Simulation summary

crystal & space group & functional & result \\
\hline
BiLiO6W & Imma & r2SCAN meta-GGA & unit cell volume 570.1 Å³; number of formula units Z 4 \\
cubic AlLaO3 & Pm-3m & DFT (PBEsol) & unit cell volume (5 atoms) 53.65 Å³; volume per atom 10.73 Å³ \\
LiO3Ru & P2_1/m & r2SCAN meta-GGA & unit cell volume 115.1 Å³; number of formula units Z 2 \\
LuBeGe & P63/mmc & r2SCAN meta-GGA & unit cell volume 100.6 Å³; number of formula units Z 2; volume per atom 16.77 Å³ \\
Pb5S3Se3Sn & P4/mmm & HSE06 hybrid DFT & unit cell volume 331.3 Å³; number of formula units Z 1 \\
Pb2Se4SnZn & P2/m & PET-OMAD-S (machine-learned potential) & unit cell volume (8 atoms) 201.1 Å³ \\
NiGe3Se2Te2 & Cm & DFT (PBEsol) & unit cell volume (16 atoms) 337.9 Å³; volume per atom 21.12 Å³ \\
AgSr2 & Pnnm & DFT-LDA & unit cell volume 236.9 Å³; number of atoms in the cell 6 \\
Ag3HSe & Pm-3m & r2SCAN meta-GGA & unit cell volume (Z = 1) 78.38 Å³ \\
Ag2La2O10Si3 & I4/mmm & r2SCAN meta-GGA & unit cell volume (34 atoms) 376.0 Å³ \\
Bi2CuZr6 & P-62m & r2SCAN meta-GGA & unit cell volume 202.0 Å³; number of atoms in the cell 9 \\
Hg3Sb2S2Cl8 & C2/m & SevenNet-l3i5+D3(BJ) (machine-learned potential) & unit cell volume (30 atoms) 793.8 Å³ \\
Fe15Si8O32 & C2/m & r2SCAN+U & unit cell volume (110 atoms) 1107 Å³ \\
CsF2HSr & P4/mmm & r2SCAN meta-GGA & unit cell volume (Z = 1) 109.5 Å³ \\
MnO(OH) & Cm & DFT (PBEsol) & unit cell volume (Z = 4) 143.7 Å³; volume per atom 8.980 Å³ \\
Al2HfSi & I-4m2 & r2SCAN meta-GGA & unit cell volume (Z = 2) 128.3 Å³ \\